DFT results

* NaLiSrSe2 (space group P3m1): r2SCAN+rVV10 unit cell volume (Z = 1) 127.0 Å³
* HfO4Sn (space group P-4m2): SevenNet-l3i5 (machine-learned potential) unit cell volume 70.11 Å³, number of formula units Z 1, volume per atom 11.69 Å³
* NbPd (space group Pmma): DFT (r2SCAN) unit cell volume (Z = 2) 64.62 Å³, volume per atom 16.15 Å³
* N2Y3 (space group R-3m): r2SCAN+D3(BJ) unit cell volume (hexagonal axes, Z = 3) 274.1 Å³
* PtZr (space group Pm-3m): DFT (r2SCAN) unit cell volume 37.32 Å³, number of formula units Z 1, volume per atom 18.66 Å³
* ordered In0.25Ga0.25Al0.5As0.5Sb0.5 (space group C2): SevenNet-l3i5 (machine-learned potential) unit cell volume (32 atoms) 901.7 Å³
* Cl6NiRe (space group Fdd2): r2SCAN+rVV10 unit cell volume (Z = 8) 1444 Å³, volume per atom 22.57 Å³
* FeNiSb4 (space group P2/m): DFT (r2SCAN) unit cell volume 124.9 Å³, number of formula units Z 1
* InTi5 (space group P-62m): SevenNet-l3i5 (machine-learned potential) unit cell volume (6 atoms) 109.0 Å³, volume per atom 18.16 Å³
* PdV7 (space group Im-3m): hybrid DFT (HSE06) unit cell volume 209.8 Å³, number of atoms in the cell 16, volume per atom 13.11 Å³
* N2Sc3Si (space group P63/mmc): r2SCAN+rVV10 unit cell volume (Z = 2) 164.5 Å³
* V (space group Im-3m): DFT (r2SCAN) unit cell volume 26.55 Å³, number of atoms in the cell 2
* Cu2Sb2Sr (space group P4/nmm): DFT (r2SCAN) unit cell volume (Z = 2) 224.6 Å³
* MgPb3Sn2Te6 (space group P3m1): DFT (PBEsol) unit cell volume 376.6 Å³, number of formula units Z 1
* Fe2Ge4Ho3Rh2 (space group Immm): DFT (PBE) unit cell volume (22 atoms) 403.3 Å³, volume per atom 18.33 Å³
* Cu3Sb4Ti3 (space group P-3m1): r2SCAN+rVV10 unit cell volume 189.1 Å³, number of formula units Z 1, volume per atom 18.91 Å³
* Na2YAuI6 (space group Fm-3m): DFT (PBE) unit cell volume (40 atoms) 1737 Å³
* CuInS2 (space group R3m): DFT (r2SCAN) unit cell volume (hexagonal axes, Z = 3) 254.8 Å³
* tetragonal FLaSe: DFT (PBE) unit cell volume 125.3 Å³, number of formula units Z 2
* PbSiSn2 (space group P-6m2): hybrid DFT (HSE06) unit cell volume (Z = 2) 258.0 Å³
* Ge2V (space group I4/mmm): HISS unit cell volume (Z = 2) 83.81 Å³
* O2Sn (space group I-42d): rev-vdW-DF2 unit cell volume 260.6 Å³, number of atoms in the cell 12, volume per atom 21.72 Å³
* VPO4 (space group I-4): r2SCAN+U unit cell volume 200.0 Å³, number of formula units Z 2
* Sb2Te3 (space group R-3m): MACE-MPA-0+D3(BJ) (machine-learned potential) unit cell volume (hexagonal axes) 472.9 Å³, number of formula units Z 3